According to the study of adsorption in HSE06+D4 (starting from r2SCAN's structures), a (0001)-oriented Ni<sub>2</sub>As surface in P-62m has an adsorption energy of C by HSE06+D4 of 3.155 eV.